HfNiBi (Pmma); r2SCAN meta-GGA; mean energy of a set of vacancies 1.81 eV
Ca3Ga11 (Immm); r2SCAN meta-GGA; mean energy of a set of vacancies 0.23 eV
C40 niobium disilicide; r2SCAN meta-GGA; mean energy of a set of vacancies 2.46 eV
La4Ir (Pbcm); DFT (PBEsol); mean energy of a set of vacancies 1.09 eV
Mg2Al7 (C2/m); r2SCAN meta-GGA; mean energy of a set of vacancies 0.74 eV
NbAlSb (P4/nmm); r2SCAN meta-GGA; mean energy of a set of vacancies 2.59 eV